Ti2AlO [P63/mmc, hexagonal] was studied in r²SCAN, where its mean net atomic charge of Ti from Bader analysis equals 1.11 e, its mean net atomic charge of Al from Bader analysis equals -0.76 e and its mean net atomic charge of O from Bader analysis equals -1.45 e. Within r²SCAN, Ce3Ni2Si8 [Cmmm] is found to have a mean net atomic charge of Ce from Bader analysis of 1.46 e, a mean net atomic charge of Ni from Bader analysis of -0.76 e and a mean net atomic charge of Si from Bader analysis of -0.36 e. AgIn5O8 [F-43m, cubic] was studied in r²SCAN, where its real part of the dielectric constant at a wavelength of 633 nm equals 4.1 and its ε_2 at 633 nm equals 0.36. Within r²SCAN, Ca3Pt7Si4 [C2/m] is found to have an incompressibility of 137 GPa.